Simulation summary

Al₅InN₄As₂ in No. 8 | PET-OMat-S (machine-learned potential) | volume of the conventional unit cell: 359.3 Å³ | number of formula units Z: 2 | volume per atom: 14.97 Å³
TmTe3 in Cmcm | rev-vdW-DF2 | volume of the conventional unit cell (Z = 4): 469.3 Å³